First-principles data

- amorphous In40Zn37Zr23 oxide: r2SCAN+rVV10 (remark: a learned potential made the glass; this method failed its lab check; its conductivities tend to be low) thermal conductivity at 600 K from Allen-Feldman theory 0.934 W/m-K
- amorphous zinc tin oxide (Zn0.77Sn0.23O1.23): r2SCAN+rVV10 (remark: a learned potential made the glass; this method failed its lab check; its conductivities tend to be low) thermal conductivity at 100 K from Allen-Feldman theory 0.468 W/m-K, thermal conductivity at 150 K from Allen-Feldman theory 0.601 W/m-K, thermal conductivity at 200 K from Allen-Feldman theory 0.689 W/m-K, thermal conductivity at 250 K from Allen-Feldman theory 0.749 W/m-K, thermal conductivity at 400 K from Allen-Feldman theory 0.839 W/m-K, thermal conductivity at 500 K from Allen-Feldman theory 0.866 W/m-K
- amorphous antimony-tellurium (50 at.% Sb and 50 at.% Te): r2SCAN+rVV10 (remark: a learned potential made the glass; this method failed its lab check; its conductivities tend to be low) thermal conductivity at 600 K from Allen-Feldman theory 0.165 W/m-K
- amorphous C78H22 at 2.332 g/cm³: r2SCAN+rVV10 (remark: a learned potential made the glass; this method failed its lab check; its conductivities tend to be low) thermal conductivity at 100 K from Allen-Feldman theory 0.409 W/m-K, thermal conductivity at 150 K from Allen-Feldman theory 0.732 W/m-K, thermal conductivity at 200 K from Allen-Feldman theory 1.04 W/m-K, thermal conductivity at 250 K from Allen-Feldman theory 1.32 W/m-K, thermal conductivity at 400 K from Allen-Feldman theory 1.91 W/m-K, thermal conductivity at 500 K from Allen-Feldman theory 2.15 W/m-K
- amorphous Si76La18Al6 oxynitride with 59% N: r2SCAN+rVV10 (remark: a learned potential made the glass; this method failed its lab check; its conductivities tend to be low) thermal conductivity at 100 K from Allen-Feldman theory 0.361 W/m-K, thermal conductivity at 150 K from Allen-Feldman theory 0.550 W/m-K, thermal conductivity at 200 K from Allen-Feldman theory 0.694 W/m-K, thermal conductivity at 250 K from Allen-Feldman theory 0.802 W/m-K, thermal conductivity at 400 K from Allen-Feldman theory 0.995 W/m-K, thermal conductivity at 500 K from Allen-Feldman theory 1.06 W/m-K
- amorphous La84Al16 oxide: r2SCAN+rVV10 (remark: a learned potential made the glass; this method failed its lab check; its conductivities tend to be low) thermal conductivity at 600 K from Allen-Feldman theory 0.776 W/m-K
- amorphous Si62Al38 oxynitride with 10% N: r2SCAN+rVV10 (remark: a learned potential made the glass; this method failed its lab check; its conductivities tend to be low) thermal conductivity at 100 K from Allen-Feldman theory 0.472 W/m-K, thermal conductivity at 150 K from Allen-Feldman theory 0.700 W/m-K, thermal conductivity at 200 K from Allen-Feldman theory 0.864 W/m-K, thermal conductivity at 250 K from Allen-Feldman theory 0.984 W/m-K, thermal conductivity at 400 K from Allen-Feldman theory 1.19 W/m-K, thermal conductivity at 500 K from Allen-Feldman theory 1.27 W/m-K
- amorphous Si0.55Mg0.45Ox: r2SCAN+rVV10 (remark: a learned potential made the glass; this method failed its lab check; its conductivities tend to be low) thermal conductivity at 600 K from Allen-Feldman theory 1.23 W/m-K
- amorphous Ta0.67Ga0.19Ba0.14Ox: r2SCAN+rVV10 (remark: a learned potential made the glass; this method failed its lab check; its conductivities tend to be low) thermal conductivity at 600 K from Allen-Feldman theory 0.741 W/m-K
- amorphous TiHfOx (Ti:Hf = 63:37): r2SCAN+rVV10 (remark: a learned potential made the glass; this method failed its lab check; its conductivities tend to be low) thermal conductivity at 600 K from Allen-Feldman theory 1.16 W/m-K
- amorphous Si56Li29Y15 oxide: r2SCAN+rVV10 (remark: a learned potential made the glass; this method failed its lab check; its conductivities tend to be low) thermal conductivity at 600 K from Allen-Feldman theory 1.04 W/m-K
- amorphous Ti50Ta30Zr20 oxide: r2SCAN+rVV10 (remark: a learned potential made the glass; this method failed its lab check; its conductivities tend to be low) thermal conductivity at 100 K from Allen-Feldman theory 0.412 W/m-K, thermal conductivity at 150 K from Allen-Feldman theory 0.592 W/m-K, thermal conductivity at 200 K from Allen-Feldman theory 0.727 W/m-K, thermal conductivity at 250 K from Allen-Feldman theory 0.826 W/m-K, thermal conductivity at 400 K from Allen-Feldman theory 0.993 W/m-K, thermal conductivity at 500 K from Allen-Feldman theory 1.05 W/m-K